DFT results

Ti8CN4 [R-3m] by r2SCAN -> elastic constant (C11) 401 GPa, elastic constant (C12) 116 GPa, elastic constant (C13) 113 GPa, elastic constant (C33) 368 GPa, elastic constant (C44) 77.2 GPa, elastic constant (C14) 10.3 GPa
Hf2Nb2Au [I4/mmm] by r2SCAN -> calculated band gap with spin-orbit coupling 0.00 eV
MgSc5Nb6O24 [P-1] by r2SCAN -> shear modulus 68 GPa, Young's modulus 180 GPa
KHoS2(10-14) [R-3m]/ZrS3(001) [P2_1/m] heterojunction by r²SCAN+rVV10 with HSE06 band edges (remark: 4f levels left out) -> valence offset (film less substrate) 0.991 eV, conduction offset (film less substrate) 2.21 eV
NaAg2BiBr3Cl3 [P1] by PBEsol -> formation energy -0.90 eV per atom
antifluorite dirhodium phosphide, (100) facet by PBEsol -> surface energy 2.19 J/m²
AlN(10-10) [P6_3mc]/Se(10-10) [P3_121] stack by r²SCAN+rVV10 -> work of separation 0.770 J/m², shortest distance across 1.99 Å, interface dipole 0.0106 eV
YFeF6 [C2/m], sheet, 2 layers by HSE06 -> calculated band gap 5.11 eV
Ga2Se2S [Cc] by r2SCAN -> elastic constant (C11) 53.9 GPa, elastic constant (C12) 21.0 GPa, elastic constant (C13) 14.5 GPa, elastic constant (C22) 68.1 GPa, elastic constant (C23) 18.7 GPa, elastic constant (C33) 108 GPa
FrICl6 [R-3m] by r²SCAN+rVV10 -> distance to the next valence band 0.23 eV
L21 Ru2VGe by HSEsol -> spin moment of V 1.07 μB
ordered In0.75Al0.25As [P-43m], self-trapped electron by r²SCAN+rVV10 (remark: no self-trapped carrier was found) -> trapping energy 0.00 eV